Formula  Symmetry  Method  Result
SrRh2P2  P3221  r2SCAN shifted to the HSE06 gap  refractive index at 589 nm (across c) 3.87; refractive index at 589 nm (along c) 2.72
C14H9CuN6S  Ama2  r2SCAN+rVV10 shifted to the HSE06 gap  refractive index at 589 nm (along a) 1.78; refractive index at 589 nm (along b) 1.98; refractive index at 589 nm (along c) 1.85
Rb2NiAuBr6  I4/mmm  r2SCAN+U+rVV10 shifted to the HSE06 gap  refractive index at 589 nm (across c) 2.70; refractive index at 589 nm (along c) 2.27
AcOI  P4/nmm  r2SCAN+rVV10 shifted to the HSE06 gap  refractive index at 589 nm (across c) 2.16; refractive index at 589 nm (along c) 2.10
UPCl10  P-1  r2SCAN+rVV10 shifted to the HSE06 gap  refractive index at 589 nm (at 33° from a) 1.80; refractive index at 589 nm (at 55° from b) 1.81; refractive index at 589 nm (at 35° from c) 1.81
Y4AlSiO8N  P21/c  r2SCAN shifted to the HSE06 gap  refractive index at 589 nm (at 34° from a) 1.86; refractive index at 589 nm (along b) 1.88; refractive index at 589 nm (at 53° from c) 1.89
RbNa2ScBr6  R3  r2SCAN+rVV10 shifted to the HSE06 gap  refractive index at 589 nm (across c) 1.78; refractive index at 589 nm (along c) 1.79
LiScO2  I41/amd  r2SCAN shifted to the HSE06 gap  refractive index at 589 nm (across c) 1.93; refractive index at 589 nm (along c) 1.94
FrLiPbO3  P21/m  r2SCAN shifted to the HSE06 gap  refractive index at 589 nm (at 21° from a) 2.01; refractive index at 589 nm (along b) 2.12; refractive index at 589 nm (at 45° from c) 2.13
Tl2CaP4O12  I-4  r2SCAN shifted to the HSE06 gap + spin-orbit coupling  refractive index at 589 nm (across c) 1.75; refractive index at 589 nm (along c) 1.81
Rb2ReO2F4  C2/m  r2SCAN shifted to the HSE06 gap  refractive index at 589 nm (at 34° from c) 1.57; refractive index at 589 nm (along b) 1.60; refractive index at 589 nm (at 35° from a) 2.02
Cs3YAc2S6  C2/m  r2SCAN+rVV10 shifted to the HSE06 gap  refractive index at 589 nm (perpendicular to the ab plane) 2.14; refractive index at 589 nm (along b) 2.21; refractive index at 589 nm (along a) 2.21
Cs2LiAlBi2  Ibam  r2SCAN+rVV10 shifted to the HSE06 gap  refractive index at 589 nm (along a) 3.63; refractive index at 589 nm (along b) 3.53; refractive index at 589 nm (along c) 3.86
C9H10O2  P21  r2SCAN+rVV10 shifted to the HSE06 gap  refractive index at 589 nm (along b) 1.64; refractive index at 589 nm (at 8° from a) 1.74; refractive index at 589 nm (nearly perpendicular to the ab plane) 1.84
Ca8AuSb5  I-4  r2SCAN shifted to the HSE06 gap + spin-orbit coupling  refractive index at 589 nm (across c) 3.87; refractive index at 589 nm (along c) 3.64
RbCrI3  C2/c  r2SCAN+U+rVV10 shifted to the HSE06 gap  refractive index at 589 nm (at 40° from c) 2.00; refractive index at 589 nm (along b) 2.06; refractive index at 589 nm (at 34° from a) 2.12
Na2PdBr6  P21/c  r2SCAN+rVV10 shifted to the HSE06 gap  refractive index at 589 nm (at 47° from a) 3.97; refractive index at 589 nm (along b) 4.08; refractive index at 589 nm (at 13° from c) 4.24
Cs2TmLuS4  P-3m1  r2SCAN+rVV10 shifted to the HSE06 gap  refractive index at 589 nm (across c) 2.30; refractive index at 589 nm (along c) 2.25
TmCuS2  Pnma  r2SCAN shifted to the HSE06 gap  refractive index at 589 nm (along a) 2.65; refractive index at 589 nm (along b) 2.81; refractive index at 589 nm (along c) 2.83
HgBeSe2  P-4m2  r2SCAN shifted to the HSE06 gap  refractive index at 589 nm (across c) 3.00; refractive index at 589 nm (along c) 3.19
CsCuCl2  R-3m  r2SCAN+rVV10 shifted to the HSE06 gap  refractive index at 589 nm (across c) 1.48; refractive index at 589 nm (along c) 1.55
Bi2WO6  Aea2  r2SCAN shifted to the HSE06 gap  refractive index at 589 nm (along a) 2.43; refractive index at 589 nm (along b) 2.45; refractive index at 589 nm (along c) 2.38
SrCeTcN4  P21/m  r2SCAN shifted to the HSE06 gap  refractive index at 589 nm (at 36° from c) 2.54; refractive index at 589 nm (along b) 2.71; refractive index at 589 nm (at 19° from a) 3.23
Ba4BiTe2Br  I4/mmm  r2SCAN+rVV10 shifted to the HSE06 gap  refractive index at 589 nm (across c) 2.78; refractive index at 589 nm (along c) 2.65
FrBaSbS4  P21/m  r2SCAN+rVV10 shifted to the HSE06 gap  refractive index at 589 nm (at 49° from c) 2.14; refractive index at 589 nm (along b) 2.18; refractive index at 589 nm (at 31° from a) 2.21
Li2HfTiRh2Sn2  P-4m2  r2SCAN shifted to the HSE06 gap  refractive index at 589 nm (across c) 6.22; refractive index at 589 nm (along c) 6.07
Ba2ScAlTe5  Cmc21  r2SCAN+rVV10 shifted to the HSE06 gap  refractive index at 589 nm (along a) 3.19; refractive index at 589 nm (along b) 2.97; refractive index at 589 nm (along c) 3.05
PtSeS  C2/m  r2SCAN+rVV10 shifted to the HSE06 gap  refractive index at 589 nm (perpendicular to the bc plane) 4.06; refractive index at 589 nm (along b) 5.21; refractive index at 589 nm (along c) 5.37
Sb2TeI  R-3m  r2SCAN+rVV10 shifted to the HSE06 gap  refractive index at 589 nm (across c) 4.48; refractive index at 589 nm (along c) 3.97
BaGaO(BO3)  Pccn  r2SCAN shifted to the HSE06 gap  refractive index at 589 nm (along a) 1.67; refractive index at 589 nm (along b) 1.64; refractive index at 589 nm (along c) 1.69
Eu2MgH6  P-3m1  r2SCAN shifted to the HSE06 gap  refractive index at 589 nm (across c) 2.72; refractive index at 589 nm (along c) 3.21
NaPuO(AsO4)  C2/c  r2SCAN shifted to the HSE06 gap  refractive index at 589 nm (perpendicular to the bc plane) 1.74; refractive index at 589 nm (along b) 1.78; refractive index at 589 nm (along c) 2.12